La4SiSb (C2/c) | r²SCAN | energy of formation: -0.76 eV per atom
Sc2PdCu (P4/mmm) | r²SCAN | energy of formation: -0.61 eV per atom
Au4Ca2Ba (P-1) | r²SCAN | energy of formation: -0.78 eV per atom
Rh3Ag2Co2 (Cm) | HSE06 (remark: doubtful: the cell isn't fully relaxed) | energy of formation: 0.01 eV per atom
TaAgRbCsTe4 (P-1) | r²SCAN+rVV10 | energy of formation: -0.74 eV per atom
HgY3Se2 (Immm) | r²SCAN | energy of formation: -1.55 eV per atom
In4AgAuNi2 (P2/m) | BEEF-vdW | energy of formation: -0.07 eV per atom
Bi3B5O12 (Pnma) | r²SCAN+rVV10 | energy of formation: -2.19 eV per atom
GaBa2Ge3 (Fmmm) | r²SCAN | energy of formation: -0.58 eV per atom
CrSi2 (chromium disilicide) (P4/mmm) | PBEsol (remark: not the ground state) | energy of formation: -0.21 eV per atom [experimental value: CrSi2 (P6222): formation enthalpy -23 kcal/mol (298 K)]
AlNaP2SeS5 (P1) | r²SCAN+D3(BJ) | energy of formation: -0.79 eV per atom
KAgAlF6 (C2) | r²SCAN | energy of formation: -2.83 eV per atom